formula  symmetry  theory  remark  magnetic moment [μB per formula unit]
rhombohedral CoO2H  R3m  r2SCAN+U  -  0.00
tetragonal Ti2Na2Sb2O  I4/mmm  MS2  other calculations of this phase find no net moment  1.04
Mn2WO7  C2/m  r2SCAN+U+rVV10  -  0.00
monoclinic PaTe3  P21/m  optB86b-vdW  -  0.00
AuTaSbS5  P-1  r2SCAN+rVV10  -  0.00
cubic MgLiSb  F-43m  HSE06+D3  -  0.00
monoclinic CrMn2I4Br2  C2/m  r2SCAN  -  0.00
hexagonal Al2CoZr6  P-62m  PBEsol  -  0.00